DFT results

intermetallic Y2CoNiZn in Imm2 by r²SCAN -> hull distance 41 meV per atom, cohesion energy 4.11 eV atom⁻¹, electronic density of states at the Fermi level N(EF) 0.55 per eV per atom, band-structure Sommerfeld coefficient γ_band 6.45 mJ/(mol K²), D_calc 6.51 g/cm³
intermetallic Ca2PdIn3 in Pmm2 by r²SCAN -> hull distance 74 meV per atom, cohesion energy 3.19 eV atom⁻¹, electronic density of states at the Fermi level N(EF) 0.40 per eV per atom, band-structure Sommerfeld coefficient γ_band 5.58 mJ/(mol K²), D_calc 5.84 g/cm³
intermetallic Fe2Pd8Ag in C2/m by r²SCAN -> hull distance 20 meV per atom, cohesion energy 4.21 eV atom⁻¹, electronic density of states at the Fermi level N(EF) 0.59 per eV per atom, band-structure Sommerfeld coefficient γ_band 15.4 mJ/(mol K²), D_calc 10.93 g/cm³
BiC2Hf4P in P-6m2 by r²SCAN -> hull distance 55 meV per atom, cohesion energy 6.74 eV atom⁻¹, electronic density of states at the Fermi level N(EF) 0.41 per eV per atom, band-structure Sommerfeld coefficient γ_band 7.68 mJ/(mol K²), D_calc 12.2 g/cm³, formation energy with SOC -0.942 eV atom⁻¹